DFT results

We ran DFT (PBE) on LaPt2AlSi (lanthanum platinum aluminum silicide) (space group I4mm) and found that its total magnetic moment is 0.00 μB per formula unit.
We ran r2SCAN meta-GGA on Y4B3 (space group I4/mmm) and found that its total magnetic moment is 0.00 μB per formula unit.
When Be3WN4 (beryllium tungsten nitride) (space group P-43m) is calculated with r2SCAN meta-GGA, the total magnetic moment is 0.00 μB per formula unit.
We ran r2SCAN+rVV10 on bismuth(V) fluoride (space group I4/m) and found that its total magnetic moment is 0.00 μB per formula unit.
We ran r2SCAN+rVV10 on orthorhombic copper germanium selenide and found that its total magnetic moment is 0.00 μB per formula unit.
We ran TPSS on FeCo2Pd intermetallic (space group P4mm) (remark: another spin order may be lower) and found that its total magnetic moment is 6.61 μB per formula unit.
When HfVBr6 (hafnium vanadium bromide) (space group P-31m) is calculated with DFT-LDA, the total magnetic moment is 0.00 μB per formula unit.
We ran r2SCAN meta-GGA on RbNa2Ni2F7 (rubidium sodium nickel fluoride) (space group I4/mmm) and found that its total magnetic moment is 0.00 μB per formula unit.
When Mn5AlGe2B (space group Cmcm) is calculated with r2SCAN meta-GGA, the total magnetic moment is 13.69 μB per formula unit.
We ran r2SCAN meta-GGA on YTa3O9 (yttrium tantalum oxide) (space group P21/m) and found that its total magnetic moment is 0.00 μB per formula unit.
When ThRuP (thorium ruthenium phosphide) (space group P63/mmc) is calculated with DFT (PBE), the total magnetic moment is 0.00 μB per formula unit.
When MgCdCu2O4 (magnesium cadmium copper oxide) (space group R3m) is calculated with HSE06 hybrid DFT (remark: another spin order may be lower), the total magnetic moment is 2.0 μB per formula unit.
When Rb2NaGdCl6 (rubidium sodium gadolinium chloride) (space group Fm-3m) is calculated with r2SCAN+rVV10 (remark: the magnetic order is undecided), the total magnetic moment is 7.0 μB per formula unit.
We ran MS2 on ReMoSe4 (rhenium molybdenum selenide) (space group P-6m2) (remark: another spin order may be lower) and found that its total magnetic moment is 0.51 μB per formula unit.
When NiSO4·H2O (space group C2/c) is calculated with optB86b-vdW (remark: in its own antiferromagnetic order), the total magnetic moment is 0.00 μB per formula unit.
When UFeGa5 intermetallic (space group P4/mmm) is calculated with PBEsol+SOC (remark: other calculations of this phase find no net moment), the total magnetic moment is 0.69 μB per formula unit.
We ran r2SCAN meta-GGA on Fr2CuF5 (francium copper fluoride) (space group P4/mmm) (remark: another spin order may be lower) and found that its total magnetic moment is 1.81 μB per formula unit.
When double perovskite Sr2CrSbO6 (space group I4/m) is calculated with r2SCAN+U, the total magnetic moment is 0.00 μB per formula unit.
When PuS2 (space group P4/nmm) is calculated with r2SCAN meta-GGA, the total magnetic moment is 0.00 μB per formula unit.
We ran r2SCAN meta-GGA on GeW2O7 (space group P-1) and found that its total magnetic moment is 0.00 μB per formula unit.
We ran r2SCAN meta-GGA on Nb2MnFe3 intermetallic (space group P63/mmc) and found that its total magnetic moment is 2.13 μB per formula unit.
When Cs2(BF4)Cl (space group I4/mcm) is calculated with DFT (PBEsol), the total magnetic moment is 0.00 μB per formula unit.
When Sn2W3Cl14 (space group P1) is calculated with r2SCAN+U+rVV10, the total magnetic moment is 0.00 μB per formula unit.
When Cs2Ge2S5 (space group C2/c) is calculated with r2SCAN+rVV10, the total magnetic moment is 0.00 μB per formula unit.
When Na6FeB4O10 (space group P-1) is calculated with r2SCAN meta-GGA (remark: another spin order may be lower), the total magnetic moment is 4.01 μB per formula unit.
We ran r2SCAN meta-GGA on TiIr2Cu intermetallic (space group P4/mmm) and found that its total magnetic moment is 0.35 μB per formula unit.
We ran r2SCAN meta-GGA on KNaAu2S4 (potassium sodium gold sulfide) (space group P4/m) and found that its total magnetic moment is 0.00 μB per formula unit.
We ran r2SCAN meta-GGA on Hf3Nb2B6 (hafnium niobium boride) (space group Cmmm) and found that its total magnetic moment is 0.00 μB per formula unit.
We ran rVV10 on C5H10N2NiO8 (space group P-1) (remark: another spin order may be lower) and found that its total magnetic moment is 2.00 μB per formula unit.
When RhIrGa2 intermetallic (space group Fm-3m) is calculated with DFT (PBEsol), the total magnetic moment is 0.00 μB per formula unit.
When NbMoCo3Al3 intermetallic (space group Pmm2) is calculated with r2SCAN meta-GGA (remark: another spin order may be lower), the total magnetic moment is 4.61 μB per formula unit.
We ran r2SCAN meta-GGA on YSiB (space group P-6m2) and found that its total magnetic moment is 0.00 μB per formula unit.